Calculated properties

cubic Sr2HfLaO6 [Fm-3m, no. 225] by SevenNet-l3i5 (machine-learned potential) => unit cell volume (40 atoms) 674.8 Å³
orthorhombic GaRhSiO5 [Pnnm, no. 58] by r2SCAN => cell volume 377.0 Å³, number of formula units Z 4
hexagonal Sr3RuSb3 [P-6m2, no. 187] by r2SCAN => unit cell volume 225.1 Å³, number of formula units Z 1
hexagonal Zn2InN [P63/mmc, no. 194] by PBEsol => conventional cell volume (Z = 2) 119.8 Å³
Cr3Si-type Ti3Pt by PBEsol => cell volume V 123.3 Å³, number of formula units Z 2
tetragonal Cd4BeTe5 [I-4, no. 82] by r2SCAN => unit cell volume 644.6 Å³, number of atoms in the cell 20, volume per atom 32.23 Å³
cubic MgCo2Si [Fm-3m, no. 225] by SevenNet-0 (machine-learned potential) => volume of the unit cell (16 atoms) 186.4 Å³, volume per atom 11.65 Å³
tetragonal Cu3SbTe4 [I-42m, no. 121] by optB88-vdW => cell volume V (Z = 2) 459.2 Å³
monoclinic Sc3NiGe3 [C2/m, no. 12] by r2SCAN => cell volume V 491.7 Å³, number of atoms in the cell 28
C14 HfAl2 [P63/mmc, no. 194] by PET-OMat (a learned potential that was trained on PBE), at its own relaxed structure and not DFT's => cell volume 207.6 Å³, number of atoms in the cell 12
monoclinic In2AlGaO6 [Cm, no. 8] by HSE06+D3(BJ) => cell volume V (20 atoms) 240.6 Å³
Ga13C2 [R-3m] by HSE06 => unit cell volume (hexagonal axes, Z = 3) 888.7 Å³, volume per atom 19.75 Å³
Ca3Mg2Cu2As4 [P-3m1] by r2SCAN => volume of the unit cell 234.6 Å³, number of formula units Z 1, volume per atom 21.33 Å³
monoclinic YGaAl4N6 [Cm, no. 8] by PET-OMAD-S+D3(BJ) (machine-learned potential) => cell volume (Z = 2) 275.7 Å³
SnO [Fm-3m] by rSCAN => unit cell volume (Z = 4) 128.7 Å³
hexagonal In2SbF [P-6m2, no. 187] by rev-vdW-DF2 => unit cell volume (Z = 2) 198.1 Å³, volume per atom 24.77 Å³
alpha-CdSO4 by revTPSS => unit cell volume 150.2 Å³, number of formula units Z 2, volume per atom 12.52 Å³
tetragonal Ta4RhSn [I422, no. 97] by r2SCAN => conventional cell volume 218.1 Å³, number of atoms in the cell 12
monoclinic BaSbF7 [P21/c, no. 14] by r2SCAN => unit-cell volume (Z = 4) 555.5 Å³, volume per atom 15.43 Å³
monoclinic CdHg4STe4 [Cm, no. 8] by PET-MAD-S 1.6 (machine-learned potential) => conventional cell volume (20 atoms) 667.5 Å³, volume per atom 33.37 Å³
orthorhombic BaSrCuTe3 [Cmcm, no. 63] by r2SCAN+rVV10 => conventional cell volume (24 atoms) 797.0 Å³
monoclinic Pb2MoO5 [C2/m, no. 12] by PET-OMat-S (machine-learned potential) => cell volume V (Z = 4) 589.9 Å³, volume per atom 18.44 Å³
trigonal RhPCl2 [P3m1, no. 156] by r2SCAN+D3(BJ) => cell volume V (4 atoms) 78.78 Å³
NaCl-type HgTe by PET-MAD-S 1.6 (machine-learned potential) => unit cell volume (8 atoms) 227.3 Å³
post-perovskite MgGeO3 by HSE06 => cell volume (20 atoms) 181.1 Å³
SnBiSe3 [R-3] by rVV10 => volume of the unit cell (hexagonal axes, 30 atoms) 909.5 Å³
tetragonal MoFeGa [I4mm, no. 107] by BLYP (remark: doubtful) => unit-cell volume 84.21 Å³, number of atoms in the cell 6
Sr3Ru2O7 [Ccce] by r2SCAN => unit cell volume (Z = 4) 629.8 Å³
orthorhombic Ni2PtGa3 [Cmmm, no. 65] by PBEsol => volume of the conventional unit cell 180.0 Å³, number of atoms in the cell 12, volume per atom 15.00 Å³
orthorhombic In2Ga2Se3S [Fmm2, no. 42] by r2SCAN => unit-cell volume 814.9 Å³, number of atoms in the cell 32
tetragonal Mn4Al3GaGe4 [I4mm, no. 107] by PBEsol => unit cell volume 345.2 Å³, number of formula units Z 2
orthorhombic Zr3Ge5 [Cmcm, no. 63] by r2SCAN => cell volume V 589.1 Å³, number of formula units Z 4